Na3NO4 (space group P-421c, no. 114), ion: Na, by: vacancy, directions: 1 / r2SCAN (on a learned potential's structures, which DFT didn't relax again where its forces were small, with any size correction from that potential's own relaxations) / migration barrier for vacancy-mediated Na diffusion: 0.06 eV